Computed values

Formula, Space group, Case, Method, Remark, Result
Ca5ZnO6, "C2/m, monoclinic", Zn vacancy (V_Zn), r2SCAN with HSE06 band edges, -, unpaired electrons (charge -1) 1; unpaired electrons (charge -2) 0.00
Ta2Ni3S8, "Pbam, orthorhombic", interstitial Ta (Ta_i), r2SCAN with HSE06 band edges, further charges may be stable, unpaired electrons (charge +3) 2; unpaired electrons (charge +2) 3
reidite (ZrSiO4), "I41/a, tetragonal", interstitial Zr (Zr_i), r2SCAN with HSE06 band edges, further charges may be stable, unpaired electrons (charge +4) 0.00; unpaired electrons (charge +2) 0.00; unpaired electrons (charge +1) 1; unpaired electrons (charge 0) 0.00; unpaired electrons (charge -2) 0.00
Zr3O3N2, "Cm, monoclinic", "Cl-on-O substitution (Cl_O), 2a site at (0.9, 0, 0.55)", r2SCAN with HSE06 band edges, -, unpaired electrons (charge +1) 0.00; unpaired electrons (charge 0) 1; unpaired electrons (charge -1) 0.00
AcBi3S6, "P21/m, monoclinic", interstitial S (S_i), r2SCAN+rVV10 with HSE06 band edges, further charges may be stable, unpaired electrons (charge +4) 0.00; unpaired electrons (charge +3) 1; unpaired electrons (charge +2) 0.00; unpaired electrons (charge 0) 0.00; unpaired electrons (charge -2) 0.00
BaGa2Ge2O8, "P21/c, monoclinic", "N-on-O substitution (N_O), at (0.01, 0.08, 0.3) on a 4e lattice site", r2SCAN with HSE06 band edges, -, unpaired electrons (charge +1) 0.00; unpaired electrons (charge 0) 1; unpaired electrons (charge -1) 0.00
zinc-blende GaAs, F-43m, interstitial P, r2SCAN with HSE06 band edges, -, unpaired electrons (charge +1) 0.00; unpaired electrons (charge 0) 1; unpaired electrons (charge -1) 0.00
stannite Cu2ZnSiS4, I-42m, Zn on Si's site, r2SCAN with HSE06 band edges, further charges may be stable, unpaired electrons (charge 0) 2; unpaired electrons (charge -1) 1; unpaired electrons (charge -2) 0.00